First-principles data

r²SCAN+U, scaled to measurement run on PbSb2O6-type calcium metaantimonate (P-31m) finished: r²SCAN+U emission energy E_em of Mn²⁺ = 2.48 eV
r²SCAN+U, scaled to measurement run on CaTh(AsO4)(PO4) (I-4m2) finished: r²SCAN+U emission energy E_em of Mn²⁺ = 2.55 eV
r²SCAN+U, scaled to measurement run on PbCdI4 (Pnma), ion: Mn2+ finished: r²SCAN+U emission energy E_em of Mn²⁺ = 2.09 eV
r²SCAN+U, scaled to measurement run on spinel zinc rhodium oxide finished: r²SCAN+U emission energy E_em of Mn²⁺ = 2.16 eV
r²SCAN+U, scaled to measurement run on alpha-strontium metatantalate finished: r²SCAN+U emission energy E_em of Mn²⁺ = 2.18 eV